First-principles data

r²SCAN+rVV10 gives C7H6CoN4 [No. 15] a principal component of the electric field gradient at the cobalt site of 3.03 ×10²¹ V/m², a quadrupole asymmetry parameter for cobalt of 0.79, an unsigned quadrupole coupling constant (QCC) of Co of 30.8 MHz and a highest Co NQR frequency of 6.15 MHz.

PBEsol predicts that MgGeN2(110) [No. 122] (8.3-Å-thick slab) has a surface electron affinity of 3.61 eV.

r²SCAN+rVV10 shifted to the HSE06 gap predicts that Cs3Hg2Cl7 [No. 139] has a calculated absorption onset relative to the band gap of 1.35 eV, a direct absorption edge (α = 10 μm⁻¹) of 4.43 eV, an absorption coefficient at 589 nm from direct transitions of 0.00 per μm and a maximum theoretical PV efficiency for a 0.5-micrometer-thick absorber (direct absorption only) of 2.7 %.

r2SCAN gives Ni2Cu3Zn2 [No. 2] a rigidity modulus of 56.6 GPa, an elastic modulus (E) of 152 GPa, a Poisson coefficient of 0.35, a mass per unit volume of 9.00 g cm⁻³, a bulk modulus (K) of 164 GPa and a universal elastic anisotropy (AU) of 2.1.